Simulation summary

Q: What does r2SCAN with spin–orbit coupling give for holes in Al2AsP (P-4m2)?
A: The Seebeck coefficient (1e+18 cm⁻³ doping, 600 K) is 646 μV K⁻¹, the Seebeck coefficient (1e+19 cm⁻³ doping, 600 K) is 449 μV K⁻¹, the Seebeck coefficient (1e+20 cm⁻³ doping, 600 K) is 261 μV K⁻¹ and the Seebeck coefficient (1e+21 cm⁻³ doping, 600 K) is 110 μV K⁻¹.

Q: What does r2SCAN with spin–orbit coupling give for electrons in InBr₃ (indium(III) bromide) (C2/m)?
A: The Seebeck coefficient (1e+18 cm⁻³ doping, 600 K) is -623 μV K⁻¹, the Seebeck coefficient (1e+19 cm⁻³ doping, 600 K) is -427 μV K⁻¹, the Seebeck coefficient (1e+20 cm⁻³ doping, 600 K) is -248 μV K⁻¹ and the Seebeck coefficient (1e+21 cm⁻³ doping, 600 K) is -97 μV K⁻¹.

Task: estimate the r2SCAN with spin–orbit coupling result for holes in SnGe2Si (I-42d) (remark: The undoped crystal's own electrons and holes change the coefficient by 10 μV/K or more up to 10¹⁸ per cm³ at 600 K and up to 10¹⁹ at 900 K, and the second set's often at heavier doping and lower temperature too. Those values, of which some even have their sign reversed, hang on the gap, and on giving electrons and holes the same relaxation time. r2SCAN usually makes a gap too narrow. HSE06 gives these bands a gap of 0.92 eV).
Answer: Seebeck coefficient (1e+18 cm⁻³ doping, 600 K) 476 μV K⁻¹, Seebeck coefficient (1e+19 cm⁻³ doping, 600 K) 320 μV K⁻¹, Seebeck coefficient (1e+20 cm⁻³ doping, 600 K) 156 μV K⁻¹ and Seebeck coefficient (1e+21 cm⁻³ doping, 600 K) 61 μV K⁻¹

Task: estimate the HSE06 with spin–orbit coupling result for holes in Zn4TeSe2S (I-42m).
Answer: Seebeck coefficient (1e+18 cm⁻³ doping, 600 K) 595 μV K⁻¹, Seebeck coefficient (1e+19 cm⁻³ doping, 600 K) 400 μV K⁻¹, Seebeck coefficient (1e+20 cm⁻³ doping, 600 K) 220 μV K⁻¹ and Seebeck coefficient (1e+21 cm⁻³ doping, 600 K) 88 μV K⁻¹